a (101)-oriented Ba2HgS3 surface (space group Pnma, No. 62) (Hg-terminated, with 2 S beneath, from the bulk band edges) was studied in r²SCAN+rVV10, where its surface ionization potential (IP) equals 5.51 eV. Within HSE06+SOC, free carriers (electrons) in Cu2HgGeSeS3 (space group Cm, No. 8) is found to have a Seebeck coefficient S at T = 300 K and doping concentration 1e+18 cm⁻³ of -237 μV K⁻¹, a Seebeck coefficient S at T = 300 K and doping concentration 1e+19 cm⁻³ of -85 μV K⁻¹ and a Seebeck coefficient S at T = 300 K and doping concentration 1e+20 cm⁻³ of -27 μV K⁻¹.